crystal, space group, method, result
CaMgSe2, R3m, r2SCAN, unit cell volume (hexagonal axes) 280.6 Å³; number of formula units Z 3
tetragonal barium carbide, -, r2SCAN0, unit cell volume (6 atoms) 138.1 Å³; volume per atom 23.01 Å³
InGaAs2N4, P3m1, PET-OMAD-S (machine-learned potential), unit cell volume 109.3 Å³; number of atoms in the cell 8
W2Mo2Al3Pt, "Cmm2, No. 35", PBEsol, unit cell volume (16 atoms) 240.8 Å³; volume per atom 15.05 Å³
Sc2AlN3, Immm, PET-OMAD-S (machine-learned potential), unit cell volume 123.2 Å³; number of formula units Z 2; volume per atom 10.27 Å³
SrPdAs, P63/mmc, r2SCAN+SOC, unit cell volume 142.4 Å³; number of formula units Z 2
Na3GeSe3, "P2_1/c, No. 14", r2SCAN+rVV10, unit cell volume (Z = 4) 701.7 Å³
Nd5Mn2B2C5, Cmmm, PBE, unit cell volume 446.3 Å³; number of formula units Z 2; volume per atom 15.94 Å³